HSE06+D3 gives AgCuInGaTe4 (space group I-4) a calculated least direct gap of 1.27 eV, a density of 6.18 g/cm³ and an energy above competing phases of 4 meV/atom.
HSE06 predicts that Li5NpN4 (space group Immm) has a calculated least direct gap of 1.95 eV, a calculated band gap with spin-orbit coupling of 1.50 eV and a calculated least direct gap with spin-orbit coupling of 1.72 eV.
HSE06 predicts that Cs6MgO4 (space group P63mc) has a calculated least direct gap of 2.80 eV.
HSE06 gives triclinic GaAtBr (space group P1) a calculated least direct gap of 2.47 eV, a calculated band gap with spin-orbit coupling of 1.76 eV and a calculated least direct gap with spin-orbit coupling of 1.76 eV.
r²SCAN gives Cd2Si2As3P (space group C2) a calculated least direct gap of 1.38 eV.
revPBE+D3 gives orthorhombic Cs2CuCl4 (space group Pnma) a calculated least direct gap of 0.56 eV.
HSE06 predicts that monoclinic Ba4AgGaS6 (space group P21/c) has a calculated least direct gap of 2.88 eV and a calculated band gap with spin-orbit coupling of 2.88 eV.
HSE06 gives trigonal Al4Rh2O9 (space group P-3c1) a calculated least direct gap of 3.85 eV, a calculated band gap with spin-orbit coupling of 3.83 eV, a density of 5.56 g/cm³ and an energy above competing phases of 58 meV/atom.